DFT results

With HSE06, we obtain for Mn on Ga's site next to Sc on Ga's site in wurtzite GaN (space group P63mc) a binding energy (positive if they attract) (Mn_Ga(+2) + Sc_Ga(0) → Mn_Ga–Sc_Ga(+2)) of 0.14 eV, a binding energy (positive if they attract) (Mn_Ga(+1) + Sc_Ga(0) → Mn_Ga–Sc_Ga(+1)) of 0.14 eV, a binding energy (positive if they attract) (Mn_Ga(0) + Sc_Ga(0) → Mn_Ga–Sc_Ga(0)) of 0.13 eV and a binding energy (positive if they attract) (Mn_Ga(-1) + Sc_Ga(0) → Mn_Ga–Sc_Ga(-1)) of 0.06 eV. With r2SCAN, we obtain for a C_P-Sn_In pair in zincblende indium monophosphide a binding energy (positive if they attract) (C_P(-1) + Sn_In(+1) → C_P–Sn_In(0)) of 0.47 eV. With HSE06, we obtain for a Cd_Ga-Te_P pair in cubic gallium monophosphide a binding energy (positive if they attract) (Cd_Ga(-1) + Te_P(+1) → Cd_Ga–Te_P(0)) of 0.49 eV. With r2SCAN, we obtain for Li on Zn's site next to W on In's site in InGaZnO4 (space group P2/m) (an ordered alloy) (remark: W_In(+3) may not be converged) a binding energy (positive if they attract) (Li_Zn(-1) + W_In(+3) → Li_Zn–W_In(+2)) of 1.03 eV. Calculations on a Ga_In-F_i pair in c-diindium trioxide with HSE06 (remark: Ga_In–F_i can rearrange into a lower defect; F_i can rearrange into a lower defect) yield a binding energy (positive if they attract) (Ga_In(0) + F_i(0) → Ga_In–F_i(0)) of 0.37 eV and a binding energy (positive if they attract) (Ga_In(0) + F_i(-1) → Ga_In–F_i(-1)) of 0.16 eV. With HSE06, we obtain for a La_Zr-Si_Hf pair in ordered Hf0.5Zr0.5O2 (space group Pc, #7) (atomically ordered alloy) (remark: some electrons of Si_Hf(-2) may be the host's own) a binding energy (positive if they attract) (Fermi level at the conduction band's bottom) of -0.48 eV. Calculations on a Sr_Zr-F_i pair in m-zirconium(IV) oxide with r2SCAN (remark: Sr_Zr–F_i can rearrange into a lower defect; F_i can rearrange into a lower defect) yield a binding energy (positive if they attract) (Sr_Zr(-2) + F_i(-1) → Sr_Zr–F_i(-3)) of 0.37 eV. With r2SCAN, we obtain for an Al_Si-Al_Si pair in low quartz (silicon(IV) oxide) a binding energy (positive if they attract) (Al_Si(-1) + Al_Si(0) → Al_Si–Al_Si(-1)) of 0.36 eV and a binding energy (positive if they attract) (Al_Si(-1) + Al_Si(-1) → Al_Si–Al_Si(-2)) of -1.34 eV. With HSE06, we obtain for Li on Ga's site next to N on O's site in β-Ga2O3 (space group C2/m) a binding energy (positive if they attract) (Fermi level at mid-gap) of 0.92 eV, a binding energy (positive if they attract) (Fermi level at the conduction band's bottom) of -1.57 eV and a binding energy (positive if they attract) (between neutral defects) of 1.96 eV. Calculations on La on Ca's site next to a vacancy of F in CaF2 (space group Fm-3m) with r2SCAN (remark: the host may rearrange around La_Ca(-1)) yield a binding energy (positive if they attract) (La_Ca(-1) + v_F(-1) → La_Ca–v_F(-2)) of 0.15 eV. Calculations on a Mg_Si-F_i pair in 4H-carborundum with r2SCAN yield a binding energy (positive if they attract) (Mg_Si(0) + F_i(+1) → Mg_Si–F_i(+1)) of 1.99 eV, a binding energy (positive if they attract) (Mg_Si(-1) + F_i(+1) → Mg_Si–F_i(0)) of 2.21 eV, a binding energy (positive if they attract) (Mg_Si(-2) + F_i(+1) → Mg_Si–F_i(-1)) of 2.27 eV and a binding energy (positive if they attract) (Mg_Si(-2) + F_i(-1) → Mg_Si–F_i(-3)) of -0.40 eV. Calculations on a C_i-O_i pair in elemental silicon-I with r2SCAN yield a binding energy (positive if they attract) (C_i(+1) + O_i(0) → C_i–O_i(+1)) of 1.56 eV and a binding energy (positive if they attract) (C_i(0) + O_i(0) → C_i–O_i(0)) of 1.51 eV. Calculations on Cu on Zn's site next to interstitial Zn in wurtzite ZnO (space group P63mc) with PBE0 (remark: Cu_Zn–Zn_i(+2) has rearranged away from the named sites) yield a binding energy (positive if they attract) (Cu_Zn(0) + Zn_i(+2) → Cu_Zn–Zn_i(+2)) of 0.59 eV. Calculations on an As_Ga-B_Ga pair in zincblende gallium monoarsenide with HSE06 yield a binding energy (positive if they attract) (As_Ga(+2) + B_Ga(0) → As_Ga–B_Ga(+2)) of 0.00 eV, a binding energy (positive if they attract) (As_Ga(+1) + B_Ga(0) → As_Ga–B_Ga(+1)) of 0.10 eV and a binding energy (positive if they attract) (As_Ga(0) + B_Ga(0) → As_Ga–B_Ga(0)) of 0.19 eV.